Q: What does PBEsol+D3(BJ) give for Zn2Sn2P3Sb (C2)?
A: The unit cell volume is 374.5 Å³ and the number of atoms in the cell is 16.

Q: What does r²SCAN give for Sc3Ca2Ge3 (P6_3/mcm)?
A: The unit cell volume is 366.6 Å³ and the number of atoms in the cell is 16.

Q: What does r²SCAN give for CmRe2O8 (Fm-3m)?
A: The volume of the conventional unit cell is 896.3 Å³ and the number of atoms in the cell is 44.

Task: estimate the PET-OMat-S (machine-learned potential) result for Al4GaIn3 (Pm).
Answer: cell volume V 169.5 Å³ and number of formula units Z 1

Task: estimate the r²SCAN result for AlAu3 (P6_3/mmc).
Answer: unit cell volume 134.0 Å³, number of atoms in the cell 8 and volume per atom 16.75 Å³

Task: estimate the r2SCAN+rVV10 result for IrSiSe (P21/c).
Answer: volume of the unit cell (12 atoms) 206.4 Å³

Task: estimate the r²SCAN result for TaInSr2O6 (I4/m).
Answer: unit cell volume (Z = 2) 270.1 Å³

Task: estimate the GGA-PBEsol result for lithium orthophosphate (Li3PO4) (P-43m).
Answer: cell volume V 76.61 Å³, number of atoms in the cell 8 and volume per atom 9.576 Å³

Task: estimate the r²SCAN result for Mg3Al2O6 (R3m).
Answer: volume of the conventional unit cell (hexagonal axes) 343.2 Å³ and number of atoms in the cell 33

Q: What does r2SCAN+rVV10 give for Tl4Pm3BiS8 (R-3m)?
A: The unit cell volume (hexagonal axes, Z = 3) is 1302 Å³ and the volume per atom is 27.12 Å³.

Task: estimate the r²SCAN result for CoRh2Pb3 (Pmma).
Answer: unit cell volume 245.6 Å³ and number of atoms in the cell 12

Q: What does Stillinger-Weber (force field) give for Hg2Cd5Te7 (R3m)?
A: The cell volume V (hexagonal axes, 42 atoms) is 1424 Å³.